DFT results

PBE0 predicts that the Ga_{Al}–N_{O} complex in corundum (Al₂O₃) (remark: Ga_Al–N_O(+4) may not be converged) has a transition level ε(3+/4+) measured from the VBM of 0.65 eV.

r²SCAN predicts that triclinic AgScCr₂O₈·2H₂O (P1̄, No. 2) (remark: without LO-TO splitting) has a highest optical phonon frequency at Γ of 3465 cm⁻¹.